Calculated properties

Within DFT-r2SCAN, LiSc2OsO6 in P21/c (+0.5% biaxial strain in the (001) plane) is found to have a maximum distance from Li to its first-shell neighbors of 2.060 angstrom and a (001) out-of-plane strain of -0.818 %.

yttrium pyrogermanate in P-1 was studied in r2SCAN shifted to the HSE06 gap, where its photon energy at which the direct absorption coefficient reaches 1 μm⁻¹ equals 5.63 eV, its calculated absorption onset energy minus bandgap equals 0.23 eV, its photon energy at which the direct absorption coefficient reaches 10 μm⁻¹ equals 6.59 eV, its linear absorption coefficient (direct transitions, 589 nm) equals 0.00 per μm and its ideal solar cell efficiency η (thickness L = 0.5 μm, direct absorption) equals 0.0 %.

Au2Ti in I4/mmm was studied in MS2 (remark: in its own antiferromagnetic order), where its net magnetic moment μ equals 0.0 Bohr magnetons per atom.

Within PBEsol with its own U and V, Sm2Mn3Sb4S12 in C2/m (on the r2SCAN structure) (remark: 4f moments left out) is found to have a Mn spin moment of 4.38 μB.

β1-AlCu3 was studied in EAM (force field), where its cell volume per atom equals 13 Å^3/atom.

Within DFT-r2SCAN, the (110) surface of InPd2Th2 in P4/mbm (top layer a half layer of In, then Th) is found to have a surface energy per unit area of 1.4 J m⁻².

Within DFT-r2SCAN, the (100) surface of tetragonal double perovskite AuAgCs2Cl6 (slab thickness = 14.4 Å) is found to have a surface energy per unit area of 0.2 J m⁻².

Within DFT-HSE06, Na2HfO6H6 in R-3 is found to have a calculated band gap energy Eg of the free-standing monolayer of 5.74 eV.

Ti3AlC(100) (Pm-3m) on BP(110) (F-43m) was studied in r2SCAN+rVV10, where its shortest interfacial contact distance equals 1.68 angstrom and its interface dipole barrier equals -0.96 eV.

MnGdRbO3 in Cmcm was studied in r2SCAN+U shifted to the HSE06 gap, where its refractive index n (λ → ∞) equals 1.85, its optical dielectric constant equals 3.42, its refractive index at a wavelength of 589 nm equals 1.90, its optical birefringence (λ → ∞) equals 0.097, its optical anisotropy Δn (589 nm) equals 0.107 and its Abbe number equals 24.

Within r2SCAN+U, V3O4F2 in P-1 is found to have a V 3d partial density of states at the Fermi level per eV per V atom of 0.077, an O 2p partial density of states at the Fermi level per eV per O atom of 0.009 and a F 2p partial density of states at the Fermi level per eV per F atom of 0.002.

Within DFT-r2SCAN, ZnPtSb in F-43m is found to have a R at λ = 450 nm of 42 %, a R at λ = 550 nm of 40 %, a R at λ = 633 nm of 46 % and a R at λ = 650 nm of 49 %.

Within vdW-DF3-opt2, the (10-10) surface of AlZnPd4Zr2 in P-3m1 (slab thickness = 7.4 Å) (remark: doubtful: it includes the strain energy of another functional's geometry) is found to have a surface energy per unit area of 2.1 J m⁻².

Within AM05, In4Cu2Ni in R-3m ((0001) in-plane biaxial strain of +2%) is found to have a cell volume per atom of 19 Å^3/atom.

Within DFT-r2SCAN, the (010) surface of MnSr3N4 in P1 (top layer Sr, then Sr and SrN3 and, on the other side, top layer Sr, then N and Sr) is found to have a γ_avg of 0.87 J m⁻² and a half the trace of the mean surface stress tensor (tensile positive) of 1.7 N/m.

Within r2SCAN+rVV10, the (10-10) surface of Y3GeN2 in P63/mmc is found to have a surface energy per unit area of 1.3 J m⁻².

GaCu2SmSr2O7 in Ima2 was studied in DFT-r2SCAN, where its total moment (4f moments not included) equals 0.00 μB per formula unit.

TiInTe2 in R3m was studied in r2SCAN+rVV10, where its density of states at the Fermi energy equals 0.16 per eV per atom.

Cu4Ni4Ca3 in I-42m was studied in DFT-r2SCAN, where its cell parameter a equals 7.201 angstrom and its unit cell dimension c equals 7.193 angstrom.

Within HSE06 with spin–orbit coupling, SnCs2As2 in Ibam is found to have a Seebeck coefficient Sa of the undoped material at 900 K of -39 uV/K, a thermopower S (undoped, b direction, 900 K) of 91 uV/K and an undoped c-axis Seebeck coefficient at 900 K of -670 uV/K.

SnIn2Cu4 in R-3m (pressurized to 6 GPa) was studied in PET-OMAD-S (machine-learned potential), where its cell volume per atom equals 16 Å^3/atom.

Zn2Ca in Fd-3m was studied in DFT-r2SCAN, where its plasma frequency equals 5.97 eV, its Fermi-surface rms average of vF equals 7.42 ×10⁵ m/s and its λ × ρ0 equals 11.1 ×10⁻¹⁶ Ω m².

NiRh5 in P4/mmm (pressurized to 4 GPa) was studied in r2SCAN+rVV10, where its D(E) averaged from about 0.2 eV below to about 0.2 eV above EF equals 1.312 states/eV per atom.

Within DFT-r2SCAN, Al2Ni4Sr3 in C2/m is found to have a C_abs/V of a small sphere in water (400–700 nm) of 25 μm²/μm³ and a C_abs/V of a small sphere in water (700–1350 nm) of 6.2 μm²/μm³.